First-principles data

Formula & Symmetry & Method & Bulk modulus [GPa] \\
\hline
Ca2Ru2Rh3B4 & Fmmm & DFT-r2SCAN & 163 \\